DFT results

At the DFT (r2SCAN) level, SrAl₄S₇ (Pmn2₁, No. 31) shows a largest Pockels coefficient of 3.74 pm/V, a largest n3r of 33.6 pm/V and a largest n3r over the permittivity along the field of 3.02 pm/V. According to DFT (r2SCAN), Sn₂IF₃ (C222₁, No. 20) has a largest Pockels coefficient of 2.96 pm/V, a largest n3r of 26.4 pm/V and a largest n3r over the permittivity along the field of 0.65 pm/V. At the DFT (r2SCAN) level, Ga₂SnO₄ (Ama2, No. 40) shows a largest Pockels coefficient of 7.95 pm/V, a largest n3r of 63.9 pm/V and a largest n3r over the permittivity along the field of 3.52 pm/V. According to DFT (r2SCAN), melilite-type Sr₂ZnGe₂OS₆ has a largest Pockels coefficient of 0.51 pm/V, a largest n3r of 4.78 pm/V and a largest n3r over the permittivity along the field of 0.56 pm/V. According to r²SCAN and r²SCAN+rVV10, SeO₂ (P2₁2₁2₁, No. 19) has a largest Pockels coefficient of 7.95 pm/V, a largest n3r of 60.0 pm/V and a largest n3r over the permittivity along the field of 5.84 pm/V. According to r²SCAN and r²SCAN+rVV10, MgHg2S3 (Imm2) has a largest Pockels coefficient of 11.8 pm/V, a largest n3r of 202 pm/V and a largest n3r over the permittivity along the field of 13.7 pm/V. According to DFT (r2SCAN), Ca3C3Se (P-6m2) has a largest Pockels coefficient of 1.46 pm/V, a largest n3r of 14.5 pm/V and a largest n3r over the permittivity along the field of 1.17 pm/V. According to DFT (r2SCAN), ordered Ba₀.₅Ca₀.₅TiO₃ (Amm2, No. 38) has a largest Pockels coefficient of 17.3 pm/V, a largest n3r of 177 pm/V and a largest n3r over the permittivity along the field of 6.30 pm/V. At the DFT (r2SCAN) level, BaBPO₅ (P3₂21, No. 154) shows a largest Pockels coefficient of 0.47 pm/V, a largest n3r of 2.17 pm/V and a largest n3r over the permittivity along the field of 0.28 pm/V. At the r²SCAN and r²SCAN+rVV10 level, Ag₂HgSiSe₃S (Cm, No. 8) shows a largest Pockels coefficient of 19.5 pm/V, a largest n3r of 403 pm/V and a largest n3r over the permittivity along the field of 32.3 pm/V. At the r²SCAN and r²SCAN+rVV10 level, delta-ZnCl₂ shows a largest Pockels coefficient of 2.39 pm/V, a largest n3r of 12.5 pm/V and a largest n3r over the permittivity along the field of 2.30 pm/V. According to DFT (r2SCAN), Zn2SiO4 (I-42d) has a largest Pockels coefficient of 0.18 pm/V, a largest n3r of 1.06 pm/V and a largest n3r over the permittivity along the field of 0.12 pm/V.